First-principles data

* Ag₃CuS₂ (R3̄m): LDA volume of the conventional unit cell (hexagonal axes) 406.4 Å³, number of formula units Z 3
* CuHfTaSe5 (Cmc21): r2SCAN+rVV10 volume of the conventional unit cell (Z = 4) 758.7 Å³
* Zr4Ti3N7 (C2/m): MACE-MPA-0 (machine-learned potential) volume of the conventional unit cell (28 atoms) 312.5 Å³
* InP (indium phosphide) (P6̄m2): PBE volume of the conventional unit cell (Z = 1) 44.19 Å³, volume per atom 22.10 Å³
* ThRuAu (P4/nmm): PBE volume of the conventional unit cell (6 atoms) 125.0 Å³
* TaNb2CN2 (P3m1): PBEsol volume of the conventional unit cell (6 atoms) 65.02 Å³, volume per atom 10.84 Å³
* Mg₅HgS₃Te₃ (P3m1): PBEsol volume of the conventional unit cell 336.6 Å³, number of formula units Z 1, volume per atom 28.05 Å³
* Ge₃SSeTe (Imm2): PBEsol volume of the conventional unit cell (12 atoms) 270.4 Å³
* HfTiS₄ (P2₁/m): PET-OMat-S (machine-learned potential) volume of the conventional unit cell 228.1 Å³, number of formula units Z 2, volume per atom 19.01 Å³
* Na3N (P6/mmm): r²SCAN volume of the conventional unit cell 79.48 Å³, number of atoms in the cell 4
* fcc aluminum: EAM (force field) volume of the conventional unit cell 66.44 Å³, number of atoms in the cell 4
* BiInSe₂ (R3̄m): HSE06 volume of the conventional unit cell (hexagonal axes) 346.9 Å³, number of formula units Z 3
* ZnGa₂Se₄ (zinc gallium selenide) (P4̄2m): r²SCAN volume of the conventional unit cell (7 atoms) 168.2 Å³, volume per atom 24.03 Å³
* M-type lutetium tantalate: MACE-MPA-0 (machine-learned potential) volume of the conventional unit cell (24 atoms) 288.0 Å³
* In₄Ga₃PAs₆ (R3m): PBEsol volume of the conventional unit cell (hexagonal axes, Z = 3) 1090 Å³
* Ba₃Au₂ (R3̄m): r2SCAN+rVV10 volume of the conventional unit cell (hexagonal axes, Z = 3) 646.2 Å³
* rocksalt indium nitride (Fm3̄m): r2SCAN+rVV10 volume of the conventional unit cell 100.3 Å³, number of atoms in the cell 8, volume per atom 12.54 Å³
* Ta₈Ni (I4/mmm): EAM (force field) volume of the conventional unit cell 310.6 Å³, number of formula units Z 2, volume per atom 17.25 Å³
* BiSeBr (bismuth selenobromide) (P2₁/m): rev-vdW-DF2 volume of the conventional unit cell (Z = 2) 191.4 Å³, volume per atom 31.90 Å³
* Sc₂OS₂ (Cmc2₁): MACE-MPA-0+D3(BJ) (machine-learned potential) volume of the conventional unit cell (Z = 4) 320.1 Å³
* In₄P₃Sb (Amm2): GFN1-xTB (tight binding) volume of the conventional unit cell 451.5 Å³, number of formula units Z 2
* RuFe₅Pt₂ (Cmmm): PBE volume of the conventional unit cell 211.0 Å³, number of formula units Z 2
* Tl₃Mg (P6₃/mmc): LDA volume of the conventional unit cell 201.6 Å³, number of atoms in the cell 8
* ZnInGa₂ (P4₂/mnm): r²SCAN volume of the conventional unit cell (Z = 4) 343.5 Å³